Calculated properties

AlF6MgRb (F-43m, No. 216) was studied in r2SCAN0, where its volume of the conventional unit cell (Z = 4) equals 456.5 Å³.